Simulation summary

We ran r2SCAN+rVV10 on TlH3S2 (P-1, No. 2) and found that its modulus of rigidity (G) is 4.9 GPa, its Young's modulus of elasticity is 12.7 GPa, its Poisson's ratio is 0.30, its theoretical density is 4.14 g/cm³, its bulk modulus of elasticity is 9.9 GPa and its universal anisotropy index A^U is 2.0. When SnSbF5 (Cc, No. 9) is calculated with r2SCAN, the modulus of rigidity (G) is 9.8 GPa, the Young's modulus of elasticity is 23.9 GPa, the Poisson's ratio is 0.22, the theoretical density is 4.68 g/cm³, the bulk modulus of elasticity is 12.1 GPa and the universal anisotropy index A^U is 2.8. When CrHoB4 (Pbam, No. 55) is calculated with r2SCAN, the modulus of rigidity (G) is 216 GPa, the Young's modulus of elasticity is 482 GPa, the Poisson's ratio is 0.12, the theoretical density is 7.42 g/cm³, the bulk modulus of elasticity is 208 GPa and the universal anisotropy index A^U is 0.06. When Cu4Te2SeS (I-42m, No. 121) is calculated with r2SCAN, the modulus of rigidity (G) is 15.5 GPa, the Young's modulus of elasticity is 43.4 GPa, the Poisson's ratio is 0.40, the theoretical density is 5.99 g/cm³, the bulk modulus of elasticity is 73.0 GPa and the universal anisotropy index A^U is 1.2.